Simulation summary

Within r2SCAN meta-GGA, GdNbSiN4 in Pna2_1 is found to have a unit cell volume of 405.2 Å³ and a number of formula units Z of 4.
Within PET-OMat-S+D3(BJ) (machine-learned potential), In2Ga2S2TeSe in P31m is found to have a unit cell volume of 641.9 Å³ and a number of formula units Z of 3.
Within PET-OMat-S+D3(BJ) (machine-learned potential), SiS2 in P3_121 is found to have a unit cell volume of 186.9 Å³, a number of formula units Z of 3 and a volume per atom of 20.76 Å³.
Within r2SCAN meta-GGA, KBH4 in P4_2/nmc is found to have a unit cell volume (12 atoms) of 143.4 Å³.